Simulation summary

TiAl(101)/X2 oxyorthosilicate-type Y₂SiO₅(001); r2SCAN+rVV10 with HSE06 band edges; electron injection barrier 2.48 eV
SrNi2GeAs (I4mm); DFT-PBEsol; calculated band-gap energy 0.00 eV